crystal	symmetry	method	remark	result	measured
FrV2Br6	C2/m, monoclinic	DFT-HSE06	-	maximum absolute site-projected moment within V spheres 2.53 μB	-
Cs3PdF6	P4/mnc, tetragonal	DFT-HSE06	-	maximum absolute site-projected moment within Pd spheres 0.61 μB; maximum absolute site-projected moment within F spheres 0.12 μB	-
KLi2CeCl6	R3, rhombohedral	DFT-HSE06	-	maximum absolute site-projected moment within Ce spheres 0.98 μB	-
Ba3Mn2V4O14F2	C2/m, monoclinic	DFT-HSE06	-	maximum absolute site-projected moment within Mn spheres 4.25 μB	-
YCu3(OH)6Cl3	P-3m1, trigonal	DFT-HSE06	-	maximum absolute site-projected moment within Cu spheres 0.77 μB	-
K5UO6	C2/m	DFT-HSE06	-	maximum absolute site-projected moment within O spheres 0.16 μB	-
Cs2LiCoO4	Fddd, orthorhombic	DFT-HSE06	-	maximum absolute site-projected moment within Co spheres 2.39 μB; maximum absolute site-projected moment within O spheres 0.30 μB	-
KWCl6	C2/c, monoclinic	DFT-HSE06	-	maximum absolute site-projected moment within W spheres 0.59 μB	-
Sr3YbIrO6	R-3c, rhombohedral	DFT-HSE06	-	maximum absolute site-projected moment within Yb spheres 0.97 μB	-
C14H30CuN8O2S2	P-1, triclinic	DFT-HSE06	-	maximum absolute site-projected moment within Cu spheres 0.67 μB	-
Cs2RbCrOF5	Fmm2	DFT-HSE06	-	maximum absolute site-projected moment within Cr spheres 1.67 μB; maximum absolute site-projected moment within O spheres 0.18 μB	-
PbMnInBr5	C2/c, monoclinic	DFT-HSE06	-	maximum absolute site-projected moment within Mn spheres 4.43 μB	-
CrP4O12	P-1	DFT-HSE06	-	maximum absolute site-projected moment within Cr spheres 2.45 μB; maximum absolute site-projected moment within O spheres 0.36 μB	-
PtVS2	R-3m	DFT-HSE06	-	maximum absolute site-projected moment within V spheres 1.32 μB	-
Rb2LiMnBr6	P-3m1, trigonal	DFT-HSE06	-	maximum absolute site-projected moment within Mn spheres 4.17 μB	-
Ba8Fe8O21	P1, triclinic	DFT-HSE06	-	maximum absolute site-projected moment within Fe spheres 3.94 μB; maximum absolute site-projected moment within O spheres 0.25 μB	-
VBO3	P21/m, monoclinic	DFT-HSE06	-	maximum absolute site-projected moment within V spheres 1.56 μB	-
Fe6O5F7	P1, triclinic	DFT-HSE06	-	maximum absolute site-projected moment within Fe spheres 4.00 μB; maximum absolute site-projected moment within O spheres 0.24 μB	-
Na2VOF4	C2/c	DFT-HSE06	-	maximum absolute site-projected moment within V spheres 0.73 μB; maximum absolute site-projected moment within O spheres 0.10 μB	-
orthorhombic BiMnO3	-	DFT-HSE06	-	maximum absolute site-projected moment within Mn spheres 3.38 μB	BiMnO3 (monoclinic perovskite, C2): ordered moment 3.2 μB (for Mn, 20 K, neutron powder diffraction)
double perovskite La2NiIrO6	-	DFT-HSE06	-	maximum absolute site-projected moment within Ni spheres 1.69 μB; maximum absolute site-projected moment within Ir spheres 0.46 μB	-
Sr2HoCu2GaO7	Ima2, orthorhombic	DFT-HSE06	4f moments left out	maximum absolute site-projected moment within Cu spheres 0.67 μB	-
Na2MnO2	C2/c, monoclinic	DFT-HSE06	-	maximum absolute site-projected moment within Mn spheres 3.97 μB	-
LiTl2MoF6	Fm-3m	DFT-HSE06	-	maximum absolute site-projected moment within Mo spheres 1.75 μB	-